DFT results

According to r2SCAN+U, rhombohedral Mg2MnIrO6 in #146 has an energy above hull of 96 meV/atom, a states at Fermi level of 0.27 per eV per atom, an unenhanced Sommerfeld coefficient of 6.4 mJ/(mol K²), a density of 6.44 g/cm³ and a formation energy with spin-orbit coupling of -2.049 eV/atom. At the DFT-r2SCAN level, tetragonal Li4LaAg5 in #123 shows an energy above hull of 48 meV/atom, a cohesive energy of 2.62 eV/atom, a states at Fermi level of 0.42 per eV per atom, an unenhanced Sommerfeld coefficient of 9.8 mJ/(mol K²) and a density of 6.54 g/cm³.